First-principles data

LaNi3Al2 in P6/mmm; DFT (r2SCAN); magnetic moment: 0.00 Bohr magnetons per atom